Computed values

r2SCAN gives MoW₄V in C2/m, no. 12 a computed band-gap energy of 0.00 eV.
HSE06 gives C₁₃H₁₀ClN₃O₃ in P1̄, no. 2 a computed band-gap energy of 3.74 eV.